Compound, Space group, Method, Result
La2Pt3Ge, P63/mmc, DFT (r2SCAN), volume of the unit cell (12 atoms) 239.8 Å³; volume per atom 19.98 Å³
CuCoVO4, R3, r2SCAN+U+rVV10, unit-cell volume (hexagonal axes) 1702 Å³; number of atoms in the cell 126
AgInTe2, I-42d, r2SCAN+rVV10, unit cell volume 535.0 Å³; number of formula units Z 4
InSbTe2, R-3m, DFT (PBE), unit cell volume (hexagonal axes) 396.0 Å³; number of atoms in the cell 12